Q: What does DFT (r2SCAN) give for Mg₂Zn₃Ga (Cm)?
A: The Zn 3d contribution to N(EF) in states per eV per Zn atom is 0.007, the Ga 4s contribution to N(EF) in states per eV per Ga atom is 0.040 and the Ga 4p contribution to N(EF) in states per eV per Ga atom is 0.42.

Q: What does DFT (r2SCAN) give for W₆Mo₅Mn (P1̄)?
A: The W 5d contribution to N(EF) in states per eV per W atom is 0.39, the Mo 4d contribution to N(EF) in states per eV per Mo atom is 0.45 and the Mn 3d contribution to N(EF) in states per eV per Mn atom is 0.58.

Q: What does DFT (r2SCAN) give for SmGa2 (P6/mmm)?
A: The Sm 5d contribution to N(EF) in states per eV per Sm atom is 0.75, the Ga 4s contribution to N(EF) in states per eV per Ga atom is 0.009 and the Ga 4p contribution to N(EF) in states per eV per Ga atom is 0.17.

Q: What does r2SCAN+rVV10 give for CaBi₂Cu₂O₄Te₂ (I4/mmm)?
A: The Ca 3d contribution to N(EF) in states per eV per Ca atom is 0.020, the Bi 6s contribution to N(EF) in states per eV per Bi atom is 0.081, the Bi 6p contribution to N(EF) in states per eV per Bi atom is 0.048, the Cu 3d contribution to N(EF) in states per eV per Cu atom is 0.22, the O 2p contribution to N(EF) in states per eV per O atom is 0.32 and the Te 5s contribution to N(EF) in states per eV per Te atom is 0.007.

Task: estimate the DFT (r2SCAN) result for Hf₅PtZn₄ (P4/mmm).
Answer: Hf 5d contribution to N(EF) in states per eV per Hf atom 0.75, Pt 5d contribution to N(EF) in states per eV per Pt atom 0.43 and Zn 3d contribution to N(EF) in states per eV per Zn atom 0.011

Task: estimate the DFT (r2SCAN) result for ScCuZn (Amm2).
Answer: Sc 3d contribution to N(EF) in states per eV per Sc atom 1.06, Cu 3d contribution to N(EF) in states per eV per Cu atom 0.11 and Zn 3d contribution to N(EF) in states per eV per Zn atom 0.014

Q: What does DFT (r2SCAN) give for LaMg3Cu8 (R3m)?
A: The La 5d contribution to N(EF) in states per eV per La atom is 1.72, the La 4f contribution to N(EF) in states per eV per La atom is 0.13 and the Cu 3d contribution to N(EF) in states per eV per Cu atom is 0.16.

Q: What does DFT (r2SCAN) give for Sr₂MgIn₃Al₄ (P4̄m2)?
A: The Sr 4d contribution to N(EF) in states per eV per Sr atom is 0.21, the In 5s contribution to N(EF) in states per eV per In atom is 0.021, the In 5p contribution to N(EF) in states per eV per In atom is 0.14 and the Al 3p contribution to N(EF) in states per eV per Al atom is 0.21.

Task: estimate the DFT (r2SCAN) result for MoNi₄Pt₃ (Immm).
Answer: Mo 4d contribution to N(EF) in states per eV per Mo atom 1.49, Ni 3d contribution to N(EF) in states per eV per Ni atom 1.50 and Pt 5d contribution to N(EF) in states per eV per Pt atom 0.61

Q: What does DFT (r2SCAN) give for NiPd₂Zn (I4/mmm)?
A: The Ni 3d contribution to N(EF) in states per eV per Ni atom is 2.19, the Pd 4d contribution to N(EF) in states per eV per Pd atom is 0.52 and the Zn 3d contribution to N(EF) in states per eV per Zn atom is 0.012.

Task: estimate the DFT (r2SCAN) result for Sr₂MgPt₇P₃ (I4̄m2).
Answer: Sr 4d contribution to N(EF) in states per eV per Sr atom 0.18, Pt 5d contribution to N(EF) in states per eV per Pt atom 0.37 and P 3p contribution to N(EF) in states per eV per P atom 0.41

Q: What does DFT (r2SCAN) give for Hf₂CAs (P6₃/mmc)?
A: The Hf 5d contribution to N(EF) in states per eV per Hf atom is 0.70, the C 2p contribution to N(EF) in states per eV per C atom is 0.11, the As 4s contribution to N(EF) in states per eV per As atom is 0.012 and the As 4p contribution to N(EF) in states per eV per As atom is 0.24.

Q: What does DFT (r2SCAN) give for La₂Pd₃Al₄Ge (P4̄m2)?
A: The La 5d contribution to N(EF) in states per eV per La atom is 0.98, the La 4f contribution to N(EF) in states per eV per La atom is 0.083, the Pd 4d contribution to N(EF) in states per eV per Pd atom is 0.20, the Al 3p contribution to N(EF) in states per eV per Al atom is 0.55, the Ge 4s contribution to N(EF) in states per eV per Ge atom is 0.042 and the Ge 4p contribution to N(EF) in states per eV per Ge atom is 0.21.

Q: What does DFT (r2SCAN) give for Ti₃CN₂ (Immm)?
A: The Ti 3d contribution to N(EF) in states per eV per Ti atom is 0.59, the C 2p contribution to N(EF) in states per eV per C atom is 0.099 and the N 2p contribution to N(EF) in states per eV per N atom is 0.11.

Task: estimate the DFT (r2SCAN) result for Mg4Pt2Au (R-3m).
Answer: Pt 5d contribution to N(EF) in states per eV per Pt atom 0.16 and Au 5d contribution to N(EF) in states per eV per Au atom 0.044

Q: What does DFT (r2SCAN) give for ZrIr₂Pd (P4/mmm)?
A: The Zr 4d contribution to N(EF) in states per eV per Zr atom is 0.20, the Ir 5d contribution to N(EF) in states per eV per Ir atom is 0.80 and the Pd 4d contribution to N(EF) in states per eV per Pd atom is 0.35.

Task: estimate the DFT (r2SCAN) result for VMnFe6 (Pm-3).
Answer: V 3d contribution to N(EF) in states per eV per V atom 0.55, Mn 3d contribution to N(EF) in states per eV per Mn atom 0.64 and Fe 3d contribution to N(EF) in states per eV per Fe atom 0.45

Q: What does DFT (r2SCAN) give for Y₄PdSe₂S (P2/m)?
A: The Y 4d contribution to N(EF) in states per eV per Y atom is 0.75, the Pd 4d contribution to N(EF) in states per eV per Pd atom is 0.089, the Se 4p contribution to N(EF) in states per eV per Se atom is 0.085 and the S 3p contribution to N(EF) in states per eV per S atom is 0.051.

Q: What does DFT (r2SCAN) give for Ni₈ZnSi₂ (C2/m)?
A: The Ni 3d contribution to N(EF) in states per eV per Ni atom is 0.66, the Zn 3d contribution to N(EF) in states per eV per Zn atom is 0.015 and the Si 3p contribution to N(EF) in states per eV per Si atom is 0.22.

Task: estimate the DFT (r2SCAN) result for Y₄AsP₃ (Cmmm).
Answer: Y 4d contribution to N(EF) in states per eV per Y atom 0.071, As 4s contribution to N(EF) in states per eV per As atom 0.00, As 4p contribution to N(EF) in states per eV per As atom 0.082 and P 3p contribution to N(EF) in states per eV per P atom 0.070

Q: What does DFT (r2SCAN) give for Co₂AgZn₃ (Cmmm)?
A: The Co 3d contribution to N(EF) in states per eV per Co atom is 0.28, the Ag 4d contribution to N(EF) in states per eV per Ag atom is 0.034 and the Zn 3d contribution to N(EF) in states per eV per Zn atom is 0.006.

Q: What does DFT (r2SCAN) give for HfCoAs₂ (P4/nmm)?
A: The Hf 5d contribution to N(EF) in states per eV per Hf atom is 0.31, the Co 3d contribution to N(EF) in states per eV per Co atom is 0.40, the As 4s contribution to N(EF) in states per eV per As atom is 0.029 and the As 4p contribution to N(EF) in states per eV per As atom is 0.19.

Q: What does DFT (r2SCAN) give for Ca₂Pd₄ZnSb₃ (P4̄m2)?
A: The Ca 3d contribution to N(EF) in states per eV per Ca atom is 0.33, the Pd 4d contribution to N(EF) in states per eV per Pd atom is 0.28, the Zn 3d contribution to N(EF) in states per eV per Zn atom is 0.005, the Sb 5s contribution to N(EF) in states per eV per Sb atom is 0.038 and the Sb 5p contribution to N(EF) in states per eV per Sb atom is 0.51.

Q: What does DFT (r2SCAN) give for Y₂RhPtIn₄ (Amm2)?
A: The Y 4d contribution to N(EF) in states per eV per Y atom is 0.77, the Rh 4d contribution to N(EF) in states per eV per Rh atom is 0.38, the Pt 5d contribution to N(EF) in states per eV per Pt atom is 0.18, the In 5s contribution to N(EF) in states per eV per In atom is 0.043 and the In 5p contribution to N(EF) in states per eV per In atom is 0.40.

Q: What does DFT (r2SCAN) give for Sc₅CCl₈ (C2/m)?
A: The Sc 3d contribution to N(EF) in states per eV per Sc atom is 0.78, the C 2p contribution to N(EF) in states per eV per C atom is 0.026 and the Cl 3p contribution to N(EF) in states per eV per Cl atom is 0.026.

Task: estimate the DFT (r2SCAN) result for Hf₂PdAg₃ (P4mm).
Answer: Hf 5d contribution to N(EF) in states per eV per Hf atom 0.49, Pd 4d contribution to N(EF) in states per eV per Pd atom 0.090 and Ag 4d contribution to N(EF) in states per eV per Ag atom 0.025

Task: estimate the DFT (r2SCAN) result for ThRu₂Ge₂ (I4/mmm).
Answer: Th 6d contribution to N(EF) in states per eV per Th atom 0.55, Th 5f contribution to N(EF) in states per eV per Th atom 0.23, Ru 4d contribution to N(EF) in states per eV per Ru atom 0.44, Ge 4s contribution to N(EF) in states per eV per Ge atom 0.027 and Ge 4p contribution to N(EF) in states per eV per Ge atom 0.17

Q: What does DFT (r2SCAN) give for Ir₂ZrGe (Cmcm)?
A: The Ir 5d contribution to N(EF) in states per eV per Ir atom is 0.79, the Zr 4d contribution to N(EF) in states per eV per Zr atom is 0.46, the Ge 4s contribution to N(EF) in states per eV per Ge atom is 0.045 and the Ge 4p contribution to N(EF) in states per eV per Ge atom is 0.21.

Task: estimate the DFT (r2SCAN) result for Mg₃TiPd₁₂ (P4/mmm).
Answer: Ti 3d contribution to N(EF) in states per eV per Ti atom 0.95 and Pd 4d contribution to N(EF) in states per eV per Pd atom 0.87

Task: estimate the DFT (r2SCAN) result for Mg₅In₂Sn₂ (C2/m).
Answer: In 5s contribution to N(EF) in states per eV per In atom 0.12, In 5p contribution to N(EF) in states per eV per In atom 0.48, Sn 5s contribution to N(EF) in states per eV per Sn atom 0.049 and Sn 5p contribution to N(EF) in states per eV per Sn atom 0.43

Q: What does DFT (r2SCAN) give for Y4Au3Ge (Pmm2)?
A: The Y 4d contribution to N(EF) in states per eV per Y atom is 0.72, the Au 5d contribution to N(EF) in states per eV per Au atom is 0.044, the Ge 4s contribution to N(EF) in states per eV per Ge atom is 0.006 and the Ge 4p contribution to N(EF) in states per eV per Ge atom is 0.27.

Q: What does r2SCAN+U give for Sr₂FeO₄ (I4/mmm)?
A: The Sr 4d contribution to N(EF) in states per eV per Sr atom is 0.008, the Fe 3d contribution to N(EF) in states per eV per Fe atom is 0.14 and the O 2p contribution to N(EF) in states per eV per O atom is 0.11.